Calculated properties

tetragonal Ta8Pb in I4/mmm | r2SCAN | unit cell volume: 336.4 Å³ | number of atoms in the cell: 18
cubic SnS2 in Fd-3m | PBEsol | unit cell volume: 1110 Å³ | number of formula units Z: 16
ZrTi9Ge6 in Amm2 | MACE-MPA-0 (machine-learned potential) | unit cell volume (32 atoms): 531.1 Å³ | volume per atom: 16.60 Å³
tetragonal Cd3SeTe2 in I4/mmm | WC | unit cell volume (12 atoms): 305.0 Å³